DFT results

compound; space group; method; calculated min. direct gap [eV]; reciprocal of the direction-averaged inverse hole effective mass [mₑ]
RbIn2TlSe4; P-6m2; HSE12s; 1.743; 0.754